[r2SCAN with HSE06 band edges] CuPt-ordered GaAlAs2 in R3m, Al on Ga's site, in the growth that favours it most: charge-state 0 formation energy (EF at the VB maximum) = 0.02 eV
[r2SCAN with HSE06 band edges] rhombohedral yttrium oxyfluoride in R-3m, #166, N on the O site (NO): (0/-1) CTL above the VBM = 2.51 eV, (0/-1) CTL below the CBM = 4.13 eV
[mTASK] ordered SrTe2.5Se0.5 in Cmm2, #35: absorption edge at α = 10 μm⁻¹ = 2.222 eV, reflectivity R(λ = 589 nm) = 31.79 %, index of refraction n for 589 nm light = 3.542, extinction coefficient at 589 nm = 0.379, index of refraction n for 193 nm light = 1.900, extinction coefficient at 193 nm = 1.540
[r2SCAN+rVV10] Ba2AuGaP in P21/m, #11: electronic density of states N(EF) with SO coupling = 0.38 per eV per atom
[r²SCAN] SrAu2GaAl in P4/nmm, #129: absorption cross section per unit volume of a small sphere in water from 400 to 700 nm = 24 μm²/μm³, absorption cross section per unit volume of a small sphere in water from 700 to 1350 nm = 3.6 μm²/μm³
[r²SCAN] gurimite (barium orthovanadate), (10-11) surface plane, outermost layer half a layer of Ba, subsurface Ba and O: change in distance of the outermost Ba atoms from the slab midplane on relaxation = -0.51 Å
[HSE06] gillespite (BaFeSi4O10): lattice parameter a = 7.540 Å, unit-cell edge length c = 16.297 Å [lab value: a = 7.495, c = 16.05 Å (gillespite, X-ray diffraction)]
[PBEsol] Pb2SnZnTe4 in C2/m, #12: calculated VBM–CBM gap = 0.00 eV
[LDA] Zr5Se3S in Cm: D(E) averaged from about 0.2 eV below to about 0.2 eV above EF = 0.663 states/eV per atom
[r2SCAN+rVV10] Se-Sb-Sn glass (17 at.% Sb and 5 at.% Sn, balance Se) (remark: a learned potential made the glass; this method failed its lab check; its conductivities tend to be low): thermal conductivity (Allen-Feldman, 300 K) = 0.139 W/(m·K), coefficient of thermal diffusivity at 300 K = 0.107 mm²/s
[r²SCAN] Pd7InTe2 in I4/mmm: density of electronic states at εF = 0.46 per eV per atom
[r2SCAN+DMFT at 600 K with a fixed double counting] W3MnRh4 in Pmm2, #25, double counting: fixed, bands: r2scan, kelvin: 600: proportion of states on the magnetic ions at the poorer edge of the DMFT band gap, defined as 0 if the gap is absent or set by a broad band = 0.00 %
[r²SCAN] ordered BaMg0.5Zn1.5Al2 in P-4m2, #115: EFG tensor eigenvalue Vzz for Ba = 4.57 ×10²¹ V/m², η of the EFG at Ba = 0.36, magnitude of e²qQ/h at the Ba site = 26.1 MHz, frequency of the uppermost Ba NQR line = 13.3 MHz, EFG tensor eigenvalue Vzz for Mg = -0.87 ×10²¹ V/m², η of the EFG at Mg = 0.00
[LDA+SOC] Zr5Si in R32: calculated VBM–CBM gap = 0.00 eV
[r²SCAN] Zr2GaP in Cmcm, #63: mean Bader charge on zirconium atoms = 1.55 e, mean Bader charge on gallium atoms = -1.28 e, mean Bader charge on phosphorus atoms = -1.82 e
[r2SCAN+D4] PtTeSe in P21/m, #11, (001) surface plane: specific surface energy = 0.19 J m-2